First-principles data

With PBEsol, we obtain for Al3P2As (I-4m2) a cell volume V of 254.6 Å³ and a number of atoms in the cell of 12. With PBEsol, we obtain for gamma-Ni3Mo a cell volume V of 91.45 Å³ and a number of atoms in the cell of 8. Calculations on monoclinic Bi3AgMnCa3 (Cc) with r2SCAN+rVV10 yield a cell volume V (32 atoms) of 908.5 Å³. Calculations on In2AlAs2Sb (Cm) with PBEsol yield a cell volume V (Z = 2) of 338.2 Å³ and a volume per atom of 28.19 Å³. With r²SCAN, we obtain for monoclinic MnGe4Te5 (Cm) a cell volume V (Z = 2) of 539.8 Å³. Calculations on cubic BiCo4Sc (F-43m) with r²SCAN yield a cell volume V of 347.5 Å³ and a number of formula units Z of 4. With HSE06, we obtain for rhombohedral AlLaF6 (R-3m) a cell volume V (hexagonal axes, 24 atoms) of 278.4 Å³ and a volume per atom of 11.60 Å³. Calculations on monoclinic Al2Ga2SiO8 (C2/m) with r²SCAN yield a cell volume V (Z = 2) of 262.1 Å³ and a volume per atom of 10.08 Å³. With HSE06, we obtain for monoclinic CuP3O8 (C2/m) a cell volume V of 309.6 Å³, a number of atoms in the cell of 24 and a volume per atom of 12.90 Å³. Calculations on hexagonal InNi (P63/mmc) with MACE-MPA-0 (machine-learned potential) yield a cell volume V (4 atoms) of 72.36 Å³. With r²SCAN, we obtain for monoclinic CuNaF4 (P21/c) a cell volume V of 145.0 Å³ and a number of atoms in the cell of 12. Calculations on Y2SnSiTe6 (Cmc21) with r2SCAN+rVV10 yield a cell volume V (40 atoms) of 1393 Å³. With r²SCAN, we obtain for hexagonal Nd2CaN2Se (P63/mmc) a cell volume V of 237.7 Å³ and a number of atoms in the cell of 12. Calculations on orthorhombic Mg2BaSe2S (Imm2) with PET-OMat-S (machine-learned potential) yield a cell volume V (Z = 2) of 310.1 Å³. With LDA, we obtain for trigonal ScLaO3 (P3m1) a cell volume V of 66.29 Å³ and a number of formula units Z of 1. Calculations on cubic TiBr2 (Fm-3m) with CHGNet 0.3.0 (machine-learned potential) yield a cell volume V of 303.7 Å³, a number of formula units Z of 4 and a volume per atom of 25.31 Å³. Calculations on Cd5STe4 (Cm) with r²SCAN yield a cell volume V of 663.5 Å³ and a number of formula units Z of 2. Calculations on CuAgNiSn2 (P3m1) with SG4 yield a cell volume V of 86.17 Å³ and a number of atoms in the cell of 5. Calculations on monoclinic Fe3GaBa8Se4 (Cm) with r²SCAN yield a cell volume V (Z = 2) of 1177 Å³ and a volume per atom of 36.78 Å³. With PBEsol, we obtain for rhombohedral BiKSTe (R3m) a cell volume V (hexagonal axes) of 372.0 Å³ and a number of formula units Z of 3. Calculations on cubic WNiSrBaO6 (F-43m) with r2SCAN+U yield a cell volume V (40 atoms) of 511.6 Å³. With r²SCAN, we obtain for orthorhombic CaSiP2 (P212121) a cell volume V of 343.5 Å³ and a number of atoms in the cell of 16. With HSE06, we obtain for TiNbMoGe (P4mm) a cell volume V of 63.66 Å³, a number of formula units Z of 1 and a volume per atom of 15.92 Å³. Calculations on cubic SnNiGe (F-43m) with optB88-vdW yield a cell volume V (12 atoms) of 222.8 Å³ and a volume per atom of 18.57 Å³. Calculations on trigonal Ag2PbSe2 (P-3m1) with BLYP yield a cell volume V (Z = 1) of 136.6 Å³ and a volume per atom of 27.31 Å³. With LDA, we obtain for tetragonal Zn2ZrHf (P4/mmm) a cell volume V of 67.02 Å³ and a number of formula units Z of 1. With r²SCAN, we obtain for cubic Tc2TaTi (Fm-3m) a cell volume V of 245.9 Å³ and a number of formula units Z of 4. With PBEsol, we obtain for trigonal Fe2Si (P-3m1) a cell volume V (Z = 2) of 62.43 Å³ and a volume per atom of 10.41 Å³. With PBE, we obtain for RbSn (C2/c) a cell volume V of 1458 Å³ and a number of formula units Z of 16. Calculations on CaHfS3 (Pnma) with r²SCAN yield a cell volume V of 437.2 Å³ and a number of atoms in the cell of 20. With r2SCAN+D3(BJ), we obtain for NbWS2Se2 (Pm) a cell volume V of 239.5 Å³, a number of atoms in the cell of 12 and a volume per atom of 19.95 Å³. Calculations on sphalerite (ZnS) with LAK yield a cell volume V of 162.3 Å³, a number of atoms in the cell of 8 and a volume per atom of 20.29 Å³.